Computed values

We ran r²SCAN on trigonal CsRbHfCl6 (P3m1) and found that its magnetic moment is 0.00 μ_B/atom. We ran GGA-PBE on Cr5B3 (I4/mcm) and found that its magnetic moment is 0.00 μ_B/atom. We ran r²SCAN on hexagonal RbScO2 (P63/mmc) and found that its magnetic moment is 0.00 μ_B/atom. We ran r²SCAN on orthorhombic RuGa2 (Fddd) and found that its magnetic moment is 0.00 μ_B/atom. We ran r2SCAN+rVV10 on tetragonal Fr2PaOF5 (I4mm) and found that its magnetic moment is 0.00 μ_B/atom. When GaAlN2H4 (P3m1) is calculated with r2SCAN+D4, the magnetic moment is 0.00 μ_B/atom. We ran r2SCAN+rVV10 on trigonal ZrSnS4 (P-3m1) and found that its magnetic moment is 0.00 μ_B/atom. When rhombohedral Tl2AcAgTe3 (R3m) is calculated with r2SCAN+rVV10, the magnetic moment is 0.00 μ_B/atom.